{"formula": "platinum sulfide (PtS)", "sg": "No. 131", "xc": "r2SCAN", "unit-cell volume [Å³]": 74.70, "number of formula units Z": 2}
{"formula": "Mg3Zn2Se2Te3", "sg": "R3m", "xc": "PBEsol", "conventional cell volume (hexagonal axes) [Å³]": 852.3, "number of formula units Z": 3}
{"formula": "tin carbide (SnC)", "sg": "No. 136", "xc": "r2SCAN+D3(BJ)", "cell volume V (Z = 4) [Å³]": 133.5}
{"formula": "lead zinc molybdenum oxide (Pb2ZnMoO6)", "sg": "No. 87", "xc": "MACE-MPA-0 (machine-learned potential)", "unit cell volume (Z = 2) [Å³]": 264.1}